Calculated properties

formula	space group	system	theory	result
Cr4 Cu1 Se8 Sn1	F-43m	-	r²SCAN	log-log slope of magnetic moment versus volume 0.55; incompressibility K 70.0 GPa
Ga1 Hf4 Ru5	P4/mmm	-	MACE-MPA-0 (machine-learned potential)	lowest zone-centre optic mode frequency (negative when imaginary) 48.76 1/cm
In2 Pt4 Sc1 Y1	P-6m2	-	r²SCAN	formation energy from the elements -1.03 eV/atom
Ca7 Mn5 O24 Sr1 Ti3	Cm	-	r²SCAN+U	VB effective density of states at room temperature 8.2e+19 per cm³; separation of the two highest valence bands in the VBM spin channel 0.06 eV; energy spacing ΔE between the α- and β-spin valence-band tops 0.06 eV
C12H26N2O10	P-1	-	r²SCAN+rVV10 shifted to the HSE06 gap	lowest photon energy with direct absorption coefficient α_dir ≥ 1 μm⁻¹ 6.77 eV; calculated E_onset − Eg 0.27 eV; lowest photon energy with direct absorption coefficient α_dir ≥ 10 μm⁻¹ 7.49 eV; coefficient of direct absorption for 589 nm light 0.00 per μm; ideal solar cell efficiency η (thickness L = 0.5 μm, direct absorption) 0.0 %
La5PS4	I4/mmm	-	r²SCAN+rVV10	energy width ΔE of the hyperbolic window 0.00 eV; mean interband ε″ (800–2500 nm) 3.4
gallium sesquitelluride (Ga2Te3)	Cc	O incorporated on the Te sublattice (O_{Te}), position 4a, x/a = 0.13, y/b = 0.42, z/c = 0.36	HSE06	charge-state transition level (0/2-) referenced to the VBM 1.29 eV; charge-state transition level (0/2-) under the CBM 0.06 eV
ordered Zr0.75Ti0.25	Pmmn	-	r²SCAN	number of electrons in occupied 4d states per Zr atom 3.2; DOS-weighted average of E − EF over occupied Zr 4d states -1.59 eV; number of electrons in occupied 3d states per Ti atom 2.8; DOS-weighted average of E − EF over occupied Ti 3d states -1.27 eV